With r2SCAN+rVV10, we obtain for a (101)-oriented surface of SnMgCu2Te4 (I-42m) (terminated by half a layer of Mg over Te, from the bulk band edges) a surface electron affinity χ of 4.82 eV.
Calculations on alpha-O2AuF6 with r2SCAN+rVV10 shifted to the HSE06 gap yield a zero-frequency electronic refractive index of 2.08, an ε∞ of 4.33, an index of refraction at 589 nm of 2.44, a birefringence Δn at long wavelengths of 0.453, a birefringence Δn at 589 nm of 1.475 and a photon energy hν at the 1 per micron onset of direct absorption of 1.80 eV.
With revTPSS, we obtain for a Mg_Ti center in Al2Ti (I41/amd) (25% Mg doping) an electronic density of states near the Fermi level (within about 0.4 eV) of 0.428 states/eV per atom.
Calculations on an Er dopant on a Sn site in chalcopyrite SnBeAs2 (No. 122) with r2SCAN with HSE06 band edges (remark: 4f levels left out) yield a (0/−) thermodynamic transition level above the valence band edge of 0.03 eV and a (0/−) thermodynamic transition level below the conduction band edge of 1.31 eV.
Calculations on PaCuNaSe3 (Cmcm) with DFT (r2SCAN) yield an energy above the convex hull of 0.0 meV atom⁻¹, a cohesive energy per atom of 4.45 eV/atom, a ρ of 6.19 g cm⁻³ and a formation energy E_f calculated with spin–orbit coupling (SOC) of -1.287 eV/atom.
Calculations on a configurationally random alloy of Ca2Ge0.625Si0.375O4 (Pnma) with hybrid DFT (HSE06) yield a calculated band gap in the presence of spin-orbit coupling of 5.56 eV, a calculated smallest direct band-gap energy Eg,dir of 5.77 eV and a calculated bowing constant of the band gap of 0.33 eV.
Calculations on Ti4ZrN (C2/c) with DFT (r2SCAN) yield a R(450 nm) of 54 %, a R(550 nm) of 56 %, a R(633 nm) of 57 % and a R(650 nm) of 57 %.
With DFT (r2SCAN), we obtain for alpha-zinc borate phosphate a largest linear electro-optic coefficient of 1.29 pm/V, a max. electro-optic FOM (n³r) of 6.93 pm/V and a maximum n³r/ε with ε along the applied field of 0.65 pm/V.